Simulation summary

Formula & Symmetry & Case & Method & Result \\
\hline
Ti6Nb2VZn3 & Cmmm & +1.2% biaxial strain in the (001) plane & HSE06 & calculated band gap 0.0 eV \\
ZrNbSe4 & P2/m & - & r2SCAN+rVV10 & field gradient Vzz (Zr) -4.73 ×10²¹ V/m²; field gradient's asymmetry (Zr) 0.34; quadrupole coupling size (Zr) 20.1 MHz; highest NQR line (Zr) 5.91 MHz; field gradient Vzz (Nb) -6.08 ×10²¹ V/m²; field gradient's asymmetry (Nb) 0.35 \\